DFT-r2SCAN gives Mg4IrGa in I4/mcm a Ga quadrupolar coupling constant C_Q (absolute value) of 36.1 MHz and a maximum gallium nuclear quadrupole resonance (NQR) frequency of 18.1 MHz. DFT-r2SCAN predicts that hexagonal Be2Cr in P63/mmc (at 600 K) has an intragrain lattice thermal conductivity along a for a grain size of 100 nm of 11 W/(m·K), a κ_L ∥ b (within one 100 nm grain) of 11 W/(m·K) and a c-axis lattice thermal conductivity of a single 100 nm grain of 14 W/(m·K).